First-principles data

compound	symmetry	case	theory	remark	result
Hf6CP2	P21/c	-	r²SCAN	-	resistivity times mean free path along worst axis 39.7 ×10⁻¹⁶ Ω m²
Ti3Sn2O10	Cmm2	temperature: 300	PET-MAD, anharmonic (SCPH), on a structure that the potential relaxed and DFT didn't	-	anharmonicity σ, without zero-point motion, at 300 K by SCPH in a learned potential 0.28
LaZrTa3O11	C2	-	r²SCAN	-	bulk over shear modulus 2.69; longitudinal sound speed 5.94 km/s; transverse sound speed 2.96 km/s; mean sound speed 3.32 km/s; Debye temperature 417 K; minimum lattice thermal conductivity 1.2 W/(m K)
KCaSbCl6	P312	-	HSE06+BSE	-	binding energy of the lowest direct exciton 1.132 eV; energy of the lowest bright exciton 3.329 eV; refractive index at 589 nm with excitons 2.035
ScPt2Hg	P4/mmm	-	WC	-	volume 17.1 Å³/atom
Ca2MgPt2Ge3	Cm	-	r²SCAN	-	field gradient Vzz (Mg) 1.71 ×10²¹ V/m²; field gradient's asymmetry (Mg) 0.52; quadrupole coupling size (Mg) 8.24 MHz; highest NQR line (Mg) 2.36 MHz
orthoferrite EuFeO3	-	-	r²SCAN+U	-	elastic constant (C44) 95.3 GPa; elastic constant (C55) 77.5 GPa; elastic constant (C66) 106 GPa
Cs2KIn4B4N4	P-6m2	-	r²SCAN+rVV10	-	net magnetic moment 0.00 μB/atom
La3Y5O12	P1	-	r²SCAN	-	electron mass (at 19° from [011]) 0.65 m_e; electron mass (at 20° from [110]) 0.66 m_e; electron mass (at 6° from [101]) 0.69 m_e
Ba2InSbSe5	Cmc21	Te at the Sb position	DD-RSH-CAM	By its imaginary polar vibration the perfect crystal would distort at 0 K, and these numbers are for the undistorted form	transition level above valence band (+1/-1) 0.95 eV; transition level below conduction band (+1/-1) 0.76 eV
Rh2IrPd	R-3m	-	r²SCAN	-	nearest neighbours (Rh–Ir) 2.67 Å; nearest neighbours (Pd–Pd) 2.71 Å
InGa2Al3Se3S3	P31m	-	LDA	-	calculated band gap 1.10 eV
Pt5ZnAs	P4/mmm	-	r²SCAN	-	phonon energy below which half of the resistivity at 77 K lies 7.9 meV
CSi5	C222	+4.5% biaxial strain in the (010) plane, other dimensions held	M05-2X	-	calculated smallest direct gap 2.530 eV
CdZn3Hg2S5Se	Cm	biaxial ε∥ = +3.6%, (001) plane	PET-MAD-S 1.6+D3(BJ) (machine-learned potential)	-	lowest optical phonon at the zone centre (negative if imaginary) 10.22 cm⁻¹
Co2FeSi	P4/mmm	-	r²SCAN	-	elastic constant (C11) 276 GPa; elastic constant (C12) 166 GPa; elastic constant (C13) 166 GPa; elastic constant (C33) 338 GPa; elastic constant (C44) 139 GPa; elastic constant (C66) 139 GPa